When cubic Li$_{3}$Bi [Fm$\bar{3}$m] is calculated with PBEsol, the volume of the unit cell is 293.4 Å³ and the number of atoms in the cell is 16. We ran GFN1-xTB (tight binding) on Cu2HgCl2Br2 [C2] and found that its volume of the unit cell is 380.3 Å³ and its number of formula units Z is 2. We ran r2SCAN on Sr$_{3}$Au$_{2}$Sn [P4/mmm] and found that its volume of the unit cell (Z = 1) is 175.8 Å³ and its volume per atom is 29.30 Å³. We ran SOGGA11 on TaCoNi2Si5 [Imm2] and found that its volume of the unit cell (18 atoms) is 259.4 Å³. We ran r2SCAN on MgZn$_{4}$S$_{3}$Te$_{2}$ [Cm] and found that its volume of the unit cell is 471.8 Å³ and its number of formula units Z is 2. When TiFe$_{2}$Ni [F$\bar{4}$3m] is calculated with r2SCAN, the volume of the unit cell is 199.0 Å³, the number of formula units Z is 4 and the volume per atom is 12.44 Å³. When ordered Sn$_{0.125}$Si$_{0.875}$ [I$\bar{4}$2m] is calculated with PBEsol, the volume of the unit cell (16 atoms) is 344.0 Å³. We ran PBE on GaAlP$_{2}$ [P$\bar{4}$m2] and found that its volume of the unit cell is 83.49 Å³ and its number of formula units Z is 1. We ran PBEsol on Pd$_{6}$SnPb [Fm$\bar{3}$m] and found that its volume of the unit cell is 514.6 Å³, its number of formula units Z is 4 and its volume per atom is 16.08 Å³. We ran r2SCAN on Hf3SnCN [P-3m1] and found that its volume of the unit cell (12 atoms) is 183.0 Å³. We ran GAM on ZnBr2 [I-42d] and found that its volume of the unit cell (12 atoms) is 397.0 Å³. When BaPd$_{2}$Hg$_{2}$ [I4/mmm] is calculated with r2SCAN, the volume of the unit cell (10 atoms) is 246.3 Å³ and the volume per atom is 24.63 Å³. When CoN2 [P-3m1] is calculated with rev-vdW-DF2, the volume of the unit cell is 25.35 Å³ and the number of formula units Z is 1. When BiHgS2Cl [C2/m] is calculated with vdW-DF3-opt2, the volume of the unit cell is 531.4 Å³ and the number of atoms in the cell is 20. When okayamalite (Ca$_{2}$SiB$_{2}$O$_{7}$) is calculated with r2SCAN, the volume of the unit cell is 242.4 Å³, the number of atoms in the cell is 24 and the volume per atom is 10.10 Å³. When CrWMoO$_{6}$ [P$\bar{3}$1c] is calculated with r2SCAN+U, the volume of the unit cell (Z = 2) is 199.8 Å³.